Simulation summary

1. KYP4O12 [C2/c]: r²SCAN bulk modulus 38 GPa
2. titanium nitride bromide/PbFI vdW heterojunction: r2SCAN+rVV10 with HSE06 band edges electron barrier from the lower sheet into the upper -1.16 eV
3. NaMnVO4 [Pnma]: r2SCAN+rVV10 net magnetic moment 0.00 μB per atom
4. yttrium oxyfluoride [Pnma], fluorine on the oxygen site: r2SCAN with HSE06 band edges (remark: further charges may be stable) emission width at 300 K (hole capture at charge 0) 0.73 eV
5. Al2O3 [Pna21], at 300 K: r²SCAN lattice thermal conductivity (a) 11 W/(m K), lattice thermal conductivity (b) 8.3 W/(m K), lattice thermal conductivity (c) 7.8 W/(m K) [experimental value: Al2O3 (corundum, R-3c): thermal conductivity = 0.3 W/(cm K), or 30 W/(m K) (in the basal plane, 298 K); Al2O3 (sapphire, R-3c): thermal conductivity = 0.4 W/(cm K), or 40 W/(m K) (single crystal, along c, 300 K)]
6. InCd<sub>2</sub>Ba<sub>6</sub> [Fmmm]: r²SCAN reflectance (450 nm) 43 %, reflectance (550 nm) 53 %, reflectance (633 nm) 61 %, reflectance (650 nm) 60 %
7. WSb<sub>2</sub>O<sub>6</sub> [P-1]: r2SCAN + SOC undoped carriers of each sign (900 K) 3.7e+15 per cm³
8. ScOI [C2/m]: r2SCAN+rVV10 layer electron affinity 3.70 eV, layer thickness between outermost nuclei 6.44 Å, layer strain when freed 0.0 %, layer spacing in the crystal 9.64 Å, shortest contact between layers 4.04 Å
9. Zn<sub>7</sub>CuLi<sub>24</sub>P<sub>4</sub>(0001) [P3m1]: r²SCAN adsorption energy of whole N2 in r2SCAN -1.37 eV
10. tetragonal bismuth oxychloride (001) on tetragonal barium tritelluride (001): r2SCAN+rVV10 with HSE06 band edges valence offset (film less substrate) -1.86 eV, conduction offset (film less substrate) 0.121 eV
11. Zn<sub>3</sub>Ni<sub>12</sub>V [P4/mmm]: r²SCAN states at the Fermi level 0.59 per eV per atom
12. SnFeRh<sub>2</sub> [I4/mmm]: r²SCAN largest atomic moment 3.38 μB, magnetisation 0.81 T, size of the spin polarisation at Fermi level 8 % [experimental value: saturation moment per atom = 0.76 μB (tetragonally distorted Heusler, from low-field study)]